DFT results

Compound & Space group & Theory & Electron effective mass m$_e$* along the b direction [m0] & Electron effective mass at 3° from c* [m0] & Electron effective mass m$_e$* at 3° from a [m0] \\
\hline
AgZnBr3 & C2/m & r2SCAN+rVV10 & 0.26 & 0.28 & 0.37 \\